Computed values

Within r2SCAN, the indium zirconium fluoride In2ZrF6 (C2/m) is found to have a directional harmonic mean hole mass ⟨1/m_h*⟩⁻¹ of 0.953 m0.